Computed values

At the r2SCAN+rVV10 level, Mg$_3$TeSe$_2$ [Cc] (for T = 300 K) shows an intragranular κ$_{lat}$ along the a axis (grain size 100 nm) of 4.9 W/m-K, a lattice thermal conductivity along the b axis within a single 100 nm grain of 4.2 W/m-K and a c-axis κ$_{ph}$ within one 100 nm crystallite of 5.1 W/m-K.
According to HSE, CsK2TlCl4 [P2/m] has a min. optical phonon freq. at Γ (imag. as negative) of 27.88 cm-1.
According to GGA-PBEsol, a neutral U vacancy in UOSe [P4/nmm] (24-atom cell, from the pure elements) has a formation energy of 3.64 eV.
According to r2SCAN+rVV10, C$_{10}$H$_{10}$Cl$_4$CuN$_2$S [P$\bar{1}$] has a S quadrupolar coupling constant C$_Q$ (absolute value) of 35.7 MHz and a position of the highest-frequency peak in the sulfur NQR spectrum of 20.1 MHz.
According to r²SCAN, ScZr4 [I4/m] has a ΔH$_f$ of 0.04 eV per atom.
At the HSE level, YScAl4 [F-43m] shows a density of states within about 0.2 eV of the Fermi energy of 0.477 states/eV per atom, a modulus of rigidity (Hill average) of 67.83 GPa, a VRH Young's modulus of 161.9 GPa, a C$_{11}$ of 191.0 GPa, a C$_{12}$ of 36.45 GPa and a C$_{44}$ of 62.18 GPa.
According to r2SCAN+rVV10, 1T-MoS2 [P-3m1] has a free-carrier plasma frequency of 3.31 eV, a root mean square (RMS) electron velocity on the Fermi surface of 4.46 ×10⁵ m/s, a product of resistivity and mean free path of 21.0 ×10⁻¹⁶ Ω m², a minimum unscreened plasma frequency of 1.96 eV, a ħω_p (max) of 3.81 eV and a resistivity × MFP along the best axis of 16.0 ×10⁻¹⁶ Ω m².
At the r²SCAN level, Mg$_3$Rb$_4$H$_{10}$ [Cmce] (for T = 300 K) shows a κ$_{lat}$ of 1.7 W/m-K, a lattice thermal conductivity without isotope scattering of 1.8 W/m-K, a κ$_{lat}$ (grain size 100 nm) of 1.3 W/m-K, a lattice contribution to the thermal diffusivity of 1.2 mm²/s, a constant-volume heat capacity of 1.48 MJ/(m³ K) and a specific-heat-weighted anharmonic phonon linewidth in percent of frequency of 3.8.
According to r2SCAN with HSE06 band edges, substitutional titanium on the lanthanum site (TiLa) in hexagonal La$_2$O$_3$ (at the allowed chemical potentials that minimize its formation energy) has a formation energy in the -1 charge state with the Fermi level at the valence band maximum of 6.38 eV, a formation energy in the -2 charge state with the Fermi level at the valence band maximum of 11.19 eV and a formation energy in the -3 charge state with the Fermi level at the valence band maximum of 16.33 eV.
At the r²SCAN level, Heusler SnMnRh$_2$ shows a G-modulus of 69 GPa and a modulus of elasticity in tension of 185 GPa.
According to r²SCAN, HfZr6Zn [Pm-3] has an interband contribution to ε$_2$ at 3 eV of 12 and an interband contribution to ε$_2$ at 5 eV of 6.7.
According to r²SCAN, Hg$_2$ZrMg [P4/mmm] has an intensity reflection coefficient at 450 nm of 57 %, an intensity reflection coefficient at 550 nm of 54 %, an intensity reflection coefficient at 633 nm of 52 % and an intensity reflection coefficient at 650 nm of 51 %.
At the DFT-LDA level, AgW [Pm$\bar{3}$m] shows a calculated VBM–CBM gap of 0.00 eV.
At the GGA-PBEsol level, LuCa$_3$NP$_2$ [Immm] shows a ΔH$_f$ of -1.29 eV per atom.
At the r2SCAN with HSE06 band edges level, Ba on Cu's site in BaCuSeF [P4/nmm] (in the growth that favours it most) (remark: further charges may be stable) shows a formation energy in the +1 charge state with the Fermi level at the valence band maximum of 3.24 eV and a formation energy in the -1 charge state with the Fermi level at the valence band maximum of 7.57 eV.
According to r²SCAN, RhPdGe2 [P21/m] has a G-modulus of 58.8 GPa, a modulus of elasticity in tension of 157 GPa, a transverse contraction ratio of 0.33, a density ρ of 9.43 g/cc, a B of 152 GPa and a universal anisotropy factor A$_U$ of 1.9.
According to r²SCAN, åkermanite (MgCa$_2$Si$_2$O$_7$) has an energy above the ground-state hull of 21 meV/atom, an E$_{coh}$ per atom of 6.15 eV per atom and a density ρ of 2.97 g/cc. Measurements on it find a density of 2.94 g/cm³ (akermanite, mineral specific gravity).
At the linear response in r2SCAN level, La$_5$N$_4$H [C2/m] shows an electron-phonon coupling strength of 0.461.
According to r²SCAN, the (110) surface of cubic TiC (top layer TiC, then TiC) has a vertical relaxation of surface titanium (negative towards the centre of the slab) of -0.15 Å and a vertical relaxation of surface carbon (negative towards the centre of the slab) of -0.02 Å.
According to r²SCAN, CrSc$_3$S$_6$ [R$\bar{3}$] has a magnetization M of 0.30 μB per atom.
At the r²SCAN level, Pu3Ga4Al7 [C2/m] shows a D(E$_F$) of 0.54 per eV per atom.
According to HSE, ZnHgC$_4$N$_4$Se$_4$ [P1] has an a-axis lattice constant of 11.35 Å and a cell length c of 5.367 Å.
According to r²SCAN, Zn(HSeO$_3$)$_2$·4H$_2$O [C2/c] has a r2SCAN E$_g$ w/o SOC of 5.14 eV.
According to r²SCAN, HfSnO4 [Cmmm] (at 300 K) has a 50% thermal conductivity accumulation frequency of 87 cm-1 and a 90% thermal conductivity accumulation frequency of 226 cm-1.